Within r²SCAN, SmPdTl intermetallic [P-62m] is found to have a bulk modulus K of 89 GPa. BaNiIn4 intermetallic [Pmma] was studied in r²SCAN, where its average volume per atom equals 25.6 Å³/atom.